Compound; Space group; Method; Reflectance at a wavelength of 450 nm [%]; Reflectance at a wavelength of 550 nm [%]; Reflectance at a wavelength of 633 nm [%]; Reflectance at a wavelength of 650 nm [%]
ZrPd2Ag; Pmmn; r2SCAN; 53; 50; 48; 48
NbPd₉Au₂; P4/mmm, no. 123; r2SCAN; 58; 61; 66; 67
YRh₆Zn₅; Immm, no. 71; r2SCAN; 48; 51; 52; 52
ScPd₂Si₃; C2/m, no. 12; r2SCAN; 46; 49; 51; 51
YMg₁₄Ga; P6̄m2, no. 187; r2SCAN; 81; 81; 83; 83
TiFe; Pm-3m; r2SCAN; 61; 59; 59; 59
Ta₃GeC; Cmcm, no. 63; r2SCAN; 49; 51; 57; 59
YCu₃Zn; I4mm, no. 107; r2SCAN; 48; 68; 77; 78
Ca₂Pd₃ZnSn₄; P4̄m2, no. 115; r2SCAN; 36; 54; 65; 66
Sc₃Ni₂In₃; P6̄2m, no. 189; r2SCAN; 50; 54; 51; 53
Ti3Ni7; C2/m; r2SCAN; 61; 63; 59; 59
MgNi2Al2; P4/mbm; r2SCAN; 53; 57; 60; 59
SrPd3Ga9; C2/m; r2SCAN; 66; 69; 69; 69
Hf₆MoIn₅; Cmmm, no. 65; r2SCAN; 52; 51; 53; 53
Zr₆RhN; P1̄, no. 2; r2SCAN; 52; 55; 56; 56
Pd₂ZnAl₂; P4/mbm, no. 127; r2SCAN; 61; 63; 58; 57
LaPdAsO; P4/nmm; r2SCAN; 35; 33; 20; 17
Ca₂Ag₂Ga₃; C2/m, no. 12; r2SCAN; 63; 63; 63; 63
BaCuIn₄; Cmcm, no. 63; r2SCAN; 66; 69; 72; 73
ZrCrB₂; Amm2, no. 38; r2SCAN; 46; 54; 56; 57
MgTiPt₂; P4/mmm, no. 123; r2SCAN; 50; 57; 63; 64
Sr₂GeSi₂; C2/m, no. 12; r2SCAN; 42; 42; 40; 41
YAu₈Zn₄; I4/mmm, no. 139; r2SCAN; 65; 73; 79; 79
pyrite-type osmium dioxide; -; r2SCAN; 52; 79; 77; 78
Y₂Rh₄IrB₄; Fmmm, no. 69; r2SCAN; 46; 52; 53; 53
CsCl-type RuSi; Pm-3m; r2SCAN; 41; 38; 38; 38
SrNi₂Sn; P6₃/mmc, no. 194; r2SCAN; 44; 48; 43; 44
Sr₂Pd₉Sn₄; P3̄m1, no. 164; r2SCAN; 43; 52; 63; 65
BaPtP; P2₁/c, no. 14; r2SCAN+rVV10; 35; 40; 46; 46
CuAg₄; C2/m, no. 12; r2SCAN; 69; 87; 94; 95
MgNbPd₄; C2/m, no. 12; r2SCAN; 59; 56; 57; 56
Zr3Sn4Sb2; C2; r2SCAN; 57; 61; 59; 59